Computed values

Crystal, Space group, Theory, ε_∞ (r2SCAN)
HgZn2Se3, "Fdd2, no. 43", "r²SCAN, on the structure from r²SCANh", 7.84